DFT results

formula  space group  method  result
AgBiP2S6  P-1  r²SCAN+rVV10  Ag-projected mean phonon frequency 65 cm^-1; Bi-projected mean phonon frequency 66 cm^-1; P-projected mean phonon frequency 404 cm^-1; S-projected mean phonon frequency 241 cm^-1
BaB2S4  P2_1/c, no. 14  DFT (r2SCAN)  Ba-projected mean phonon frequency 80 cm^-1; B-projected mean phonon frequency 592 cm^-1; S-projected mean phonon frequency 280 cm^-1
Ba2CaPd3O6  Fmmm, no. 69  DFT (r2SCAN)  Ba-projected mean phonon frequency 85 cm^-1; Ca-projected mean phonon frequency 246 cm^-1; Pd-projected mean phonon frequency 201 cm^-1; O-projected mean phonon frequency 398 cm^-1
MoTeO6  R-3, no. 148  DFT (r2SCAN)  Mo-projected mean phonon frequency 272 cm^-1; Te-projected mean phonon frequency 248 cm^-1; O-projected mean phonon frequency 449 cm^-1
Na4MgSi2Se6  C2, no. 5  DFT (r2SCAN)  Na-projected mean phonon frequency 140 cm^-1; Mg-projected mean phonon frequency 185 cm^-1; Si-projected mean phonon frequency 370 cm^-1; Se-projected mean phonon frequency 130 cm^-1
FePS  P2_1/c, no. 14  DFT (r2SCAN)  Fe-projected mean phonon frequency 310 cm^-1; P-projected mean phonon frequency 336 cm^-1; S-projected mean phonon frequency 366 cm^-1
RuAsP  Pmn2_1, no. 31  DFT (r2SCAN)  Ru-projected mean phonon frequency 217 cm^-1; As-projected mean phonon frequency 210 cm^-1; P-projected mean phonon frequency 346 cm^-1
CaCu3Co4O12  Im-3, no. 204  r²SCAN+U  phonon band center 408 cm^-1; T_D derived from the average phonon frequency 783 K; widest gap in the phonon density of states 90 cm^-1; ZPE 75.9 meV atom⁻¹; specific isochoric heat capacity c_v at T = 298 K 0.544 J/g·K
InSbTe2  R3m  r²SCAN+rVV10  phonon band center 76 cm^-1; T_D derived from the average phonon frequency 145 K; widest gap in the phonon density of states 0 cm^-1; ZPE 14.1 meV atom⁻¹; specific isochoric heat capacity c_v at T = 298 K 0.200 J/g·K
orthorhombic gadolinium orthoferrite  -  r²SCAN+U  Gd-projected mean phonon frequency 129 cm^-1; Fe-projected mean phonon frequency 257 cm^-1; O-projected mean phonon frequency 406 cm^-1
rhodium tetrafluoride (RhF4)  P2_1/c, no. 14  r²SCAN+rVV10  phonon band center 323 cm^-1; T_D derived from the average phonon frequency 620 K; widest gap in the phonon density of states 33 cm^-1; ZPE 60.2 meV atom⁻¹; specific isochoric heat capacity c_v at T = 298 K 0.554 J/g·K
Ba3TiSn2O9  P-3m1, no. 164  DFT (r2SCAN)  Ba-projected mean phonon frequency 114 cm^-1; Ti-projected mean phonon frequency 292 cm^-1; Sn-projected mean phonon frequency 218 cm^-1; O-projected mean phonon frequency 382 cm^-1
CdZnSn2Sb4  I-4  r²SCAN+rVV10  phonon band center 121 cm^-1; T_D derived from the average phonon frequency 232 K; widest gap in the phonon density of states 0 cm^-1; ZPE 22.5 meV atom⁻¹; specific isochoric heat capacity c_v at T = 298 K 0.214 J/g·K
Y4ZrN5  I4/m, no. 87  DFT (r2SCAN)  Y-projected mean phonon frequency 196 cm^-1; Zr-projected mean phonon frequency 176 cm^-1; N-projected mean phonon frequency 426 cm^-1
Gd5V2O12  C2, no. 5  r²SCAN+U  Gd-projected mean phonon frequency 139 cm^-1; V-projected mean phonon frequency 327 cm^-1; O-projected mean phonon frequency 417 cm^-1
PdZrF6  R-3, no. 148  DFT (r2SCAN)  Pd-projected mean phonon frequency 163 cm^-1; Zr-projected mean phonon frequency 235 cm^-1; F-projected mean phonon frequency 277 cm^-1